Computed values

According to r2SCAN-L, Cu4Ni2PtRh (Fmm2) (remark: doubtful: it includes the strain energy of another functional's geometry) has a mixing energy relative to PtNiCu2 and RhNiCu2 in the Pmm2 structure of 0.414 meV atom⁻¹.